First-principles data

According to r2SCAN+rVV10, RuO2(100) [P42/mnm] grown on Ag2SeO4(111) [Fddd] (remark: this method failed a lab check: work of separation) has an interfacial work of separation of 0.59 J m-2.
According to r2SCAN+rVV10, GeSe(100) [Pnma] grown on MgB4(100) [Pnma] has an interfacial work of separation of 0.69 J m-2 and a shortest distance across the interface of 2.35 Å.
According to r2SCAN+rVV10, CdCN2(01-12) [R-3m] grown on Ge2As2Te5(0001) [P-3m1] has an interfacial work of separation of 0.411 J m-2, a shortest distance across the interface of 3.17 Å and an interface dipole of 0.320 eV.
According to r2SCAN+rVV10, bilayer HfTeSe (remark: this method failed a lab check: work of separation) has a work of adhesion of 0.290 J m-2.
At the r2SCAN+rVV10 level, ZrO2(100) [Pca21] grown on Ba3SiO5(001) [I4/mcm] shows an interfacial work of separation of 1.34 J m-2, a shortest distance across the interface of 1.93 Å and an interface dipole of 3.40 eV.
At the r2SCAN+rVV10 level, R-3m Bi2Se3(0001) on Fm-3m PbSe(111) shows an interfacial work of separation of 0.376 J m-2 and a shortest distance across the interface of 3.34 Å.
According to r2SCAN+rVV10, Pm-3m ScPt3(110) on Pbam Pb3O4(100) (remark: this method failed a lab check: work of separation) has an interfacial work of separation of 2.14 J m-2.
According to r2SCAN+rVV10, P63/mcm Ti5Si3(0001) on Fm-3m Cu(100), fit 4 has an interfacial work of separation of 3.45 J m-2, a shortest distance across the interface of 2.29 Å and a Φ(Ti5Si3) − Φ(Cu) of -1.71 eV.
At the r2SCAN+rVV10 level, Nb(100) [Im-3m] grown on Nb2Se3(10-1) [P21/m] shows an interfacial work of separation of 2.37 J m-2, a shortest distance across the interface of 2.57 Å and a Φ(Nb) − Φ(Nb2Se3) of -1.28 eV.
According to r2SCAN+rVV10, W2B(001) [I4/mcm] grown on AlP(100) [F-43m] (remark: this method failed a lab check: work of separation) has an interfacial work of separation of 3.78 J m-2.
According to r2SCAN+rVV10, IrO2(110) [P42/mnm] grown on NiSi(111) [Pnma] has an interfacial work of separation of 3.05 J m-2, a shortest distance across the interface of 1.64 Å and a Φ(IrO2) − Φ(NiSi) of 1.18 eV.
At the r2SCAN+rVV10 level, RbO(001) [Immm] grown on In4Se3(010) [Pnnm] shows an interfacial work of separation of 0.27 J m-2, a shortest distance across the interface of 3.59 Å and an interface dipole of -2.65 eV.
At the r2SCAN+rVV10 level, Im-3m Cs(110) on P4/nmm InBi(102) shows an interfacial work of separation of 1.01 J m-2, a shortest distance across the interface of 3.52 Å and a Φ(Cs) − Φ(InBi) of -2.08 eV.
At the r2SCAN+rVV10 level, InNbO4(010) [P2/c] grown on BaI2(101) [Pnma] shows an interfacial work of separation of 0.68 J m-2 and a shortest distance across the interface of 2.61 Å.
At the r2SCAN+rVV10 level, Al(100) [Fm-3m] grown on Sr2Nb5O9(001) [P4/mmm] shows an interfacial work of separation of 1.17 J m-2, a shortest distance across the interface of 1.98 Å and a Φ(Al) − Φ(Sr2Nb5O9) of 1.40 eV.
At the r2SCAN+rVV10 level, P-31m Ta2N(0001) on Pm-3m Ti3InN(111), fit 2 shows an interfacial work of separation of 5.06 J m-2, a shortest distance across the interface of 2.01 Å and a Φ(Ta2N) − Φ(Ti3InN) of 0.336 eV.